AlInF4 (space group C2/c) by HSE (remark: doubtful) → frequency of the lowest Γ-point optical mode (negative values denote imaginary frequencies) -32.95 cm⁻¹